Simulation summary

## Hf(AsO4)F (C2/m, monoclinic)
r2SCAN results
fixed-lattice dE_CBM/dT at 300 K: -0.81 meV/K
fixed-lattice zero-point renormalisation of the conduction band edge: -469 meV
fixed-lattice ΔE_CBM(300 K): -605 meV

## Ba2TiO4 (P2_1/c, monoclinic)
r2SCAN results
fixed-lattice dE_CBM/dT at 300 K: -0.59 meV/K
fixed-lattice zero-point renormalisation of the conduction band edge: -226 meV
fixed-lattice ΔE_CBM(300 K): -333 meV